According to r²SCAN, SrLa4Al4TiO15 (Pmma) has a conduction-band effective mass of 2.00 m_e.